First-principles data

We ran mTASK on a neutral Sc vacancy in ScSbO4 (C2/c) (24-atom cell) and found that its net spin magnetisation per cell is 3 Bohr magnetons and its largest atomic spin magnetic moment is 0.696 Bohr magnetons.

When Ba2OSe (I-42d) is calculated with r²SCAN+rVV10, the E_f is -2.49 eV/atom.

When BaLa2Pt (R3m) (on the lattice of BaLa2Co) is calculated with BLYP, the density of states N(E) averaged over approximately E_F ± 0.2 eV is 1.310 states/eV per atom and the average v_F is 2.060 10⁵ m/s.

When Fr2NaTbBr6 (Fm-3m) is calculated with r²SCAN+rVV10, the DOS effective mass m_d* of the conduction band is 4.2 m_0, the 300 K effective density of conduction-band states N_C is 2.1e+20 cm^-3, the energy separation between the two lowest conduction bands is 0.00 eV, the valence-band hole effective mass is 1.9 m_0, the valence-band density-of-states effective mass is 7.4 m_0 and the hole effective density of states (Nv) at 300 K is 5e+20 cm^-3.

We ran r²SCAN+rVV10 on Pnma TiSi(210) on P63mc ZnO(10-10) and found that its shortest interatomic distance across the interface is 1.77 Å and its interface dipole (ID) is -0.0500 eV.

When the YSeO3F(001) surface (P2_1/c) (film thickness 7.0 Å) is calculated with r²SCAN, the surface ionization potential (IP) is 6.79 eV.

We ran r²SCAN on Sm2OS2 (P2_1/c) (300 K) and found that its phononic part of the thermal conductivity for heat flow along the crystallographic a axis is 3.2 W m-1 K-1, its κ_L,b is 4.0 W m-1 K-1 and its lattice thermal conductivity along the c axis is 3.5 W m-1 K-1.

We ran r²SCAN on K2BaMo2O8 (R-3m) and found that its energy above the hull (EAH) is 0.0 meV per atom, its energy of cohesion is 5.41 eV/atom and its calculated density is 4.00 g/cc.

We ran r²SCAN on Pd9SnGe2 (P4/mmm) (remark: metallic, and in good metals electrons carry most of the heat) and found that its K/G is 3.12, its speed of sound (longitudinal) is 4.72 km s⁻¹, its shear wave velocity is 2.24 km s⁻¹, its Debye-averaged speed of sound is 2.52 km s⁻¹, its T_Debye is 303 K and its minimal lattice thermal conductivity (k_min) is 0.83 W m-1 K-1.

We ran r²SCAN on the diiron arsenide(101) surface (P4/nmm) (outermost layer Fe, subsurface Fe and As) and found that its workfunction is 4.61 eV.

When Y4PdGa3 (Pmm2) is calculated with r²SCAN, the bulk modulus B_0 is 74 GPa.

When Zn2PI (I-42d) is calculated with HSE06, the calculated energy band gap is 2.74 eV.

When SrMgPd2Zn2 (P-3m1) is calculated with r²SCAN, the DOS at E_F is 0.39 per eV per atom.

We ran r²SCAN on BaIn4F12 (Im-3m) and found that its average atomic basin volume of barium from Bader analysis is 22.6 Å³, its average atomic basin volume of indium from Bader analysis is 14.1 Å³ and its average atomic basin volume of fluorine from Bader analysis is 16.6 Å³.

When the SrCaCo(PO4)2(01-1) surface (P-1) (outermost layer 2 O, subsurface O) is calculated with r²SCAN+U, the site-projected magnetic moment of the outermost Co atoms is 2.53 Bohr magnetons.

When MnV2TeO7 (P-1) is calculated with r²SCAN+U, the 1D u_rms(Mn) at 298 K is 0.086 Å, the 1D u_rms(V) at 298 K is 0.071 Å, the 1D u_rms(Te) at 298 K is 0.080 Å and the 1D u_rms(O) at 298 K is 0.095 Å.

We ran r²SCAN+rVV10 on LaAuS (R-3m) and found that its density of states at the Fermi level with spin-orbit coupling is 0.34 per eV per atom.

We ran r²SCAN+rVV10 on K4Y3US8 (R-3m) and found that its E_f is -2.09 eV/atom.

When Mn2CoGa (F-43m) is calculated with SevenNet-l3i5 (machine-learned potential), the lowest optical phonon frequency at Γ (imaginary shown as negative) is 18.64 1/cm.

When Cs2CdCr4O14·2H2O (P-1) is calculated with r²SCAN, the shear modulus is 8.6 GPa, the Young modulus is 23.0 GPa, the Poisson's coefficient ν is 0.34, the calculated density is 3.32 g/cc, the B is 22.1 GPa and the A^U is 0.93.

When Rh2CuGe (Fm-3m) is calculated with HSE06, the cell volume per atom is 13.0 Å^3/atom.

When Al2(SeO3)3 (P63/m) is calculated with r²SCAN, the effective mass of electrons in the (001) plane is 2.3 m_0 and the electron effective mass along the c axis is 1.2 m_0.

When NaVO2F2 (P21) is calculated with r²SCAN, the wavenumber of the most intense Raman band is 130 1/cm, the percent area of the most intense Raman band is 21, the Raman efficiency of the strongest peak is 1300 ×10⁻⁹ per cm per sr, the total Raman scattering efficiency is 5900 ×10⁻⁹ per cm per sr and the average high-frequency dielectric constant ε_∞ is 3.19.

We ran SevenNet-0 (machine-learned potential) on ZrTi3B2S2 (P3m1) and found that its lowest optical phonon frequency at Γ (imaginary shown as negative) is 97.71 1/cm.

When p-type transport in tricalcium tellurate (P2_1/c) is calculated with r²SCAN + SOC, the 600 K Seebeck coefficient when doped to 1e+18 carriers per cubic centimeter is 826 μV K⁻¹, the 600 K Seebeck coefficient when doped to 1e+19 carriers per cubic centimeter is 627 μV K⁻¹, the 600 K Seebeck coefficient when doped to 1e+20 carriers per cubic centimeter is 429 μV K⁻¹ and the 600 K Seebeck coefficient when doped to 1e+21 carriers per cubic centimeter is 230 μV K⁻¹.

We ran PBEsol on Ta2MoWSi2C6 (Cm) and found that its density of states N(E) averaged over approximately E_F ± 0.4 eV is 0.403 states/eV per atom, its shear modulus (VRH average) is 76.54 GPa, its isotropic Young's modulus in the Voigt–Reuss–Hill (VRH) scheme is 205.9 GPa, its max. Γ phonon freq. (computed cell) is 746.8 1/cm, its excess enthalpy over a mechanical mixture of P3m1 TaMoSiC3 and P3m1 TaWSiC3 is -1.851 meV per atom and its polycrystalline Poisson's ratio ν (Hill average) is 0.345.

When YZr2Cu4Ge4 (Immm) is calculated with r²SCAN, the electric field gradient (EFG) V_zz at copper nuclei is -1.19 ×10²¹ V/m², the copper electric field gradient (EFG) asymmetry parameter is 0.66, the magnitude of e²qQ/h at the Cu site is 6.33 MHz and the highest Cu NQR frequency is 3.38 MHz.

When Sr2CuPtO6 (R-3) is calculated with r²SCAN, the on-site magnetic moment m_Cu is 0.84 Bohr magnetons, the on-site magnetic moment m_Pt is 0.47 Bohr magnetons and the on-site magnetic moment m_O is 0.24 Bohr magnetons.

When Ti2VCoZnSi (P4/nmm) is calculated with r²SCAN, the maximum on-site magnetic moment is 1.98 Bohr magnetons, the magnetic polarization J is 0.13 T and the Fermi-level spin polarization magnitude is 37 %.

When YScC (P2/m) (ε = +2.4% along [010], all other strain components zero) is calculated with PBEsol, the calculated energy band gap is 0.00 eV.

When CrMoPt8 (P4/m) is calculated with r²SCAN+SOC, the net magnetization is 0.22 μ_B/atom.

We ran r²SCAN+rVV10 with HSE06 band edges on F_Se in W2SeS3 (Pm) and found that its (+/0) charge transition level above the VBM is 0.78 eV, its (+/0) charge transition level below the CBM is 0.76 eV, its (0/−) charge transition level above the VBM is 1.24 eV and its (0/−) charge transition level below the CBM is 0.30 eV.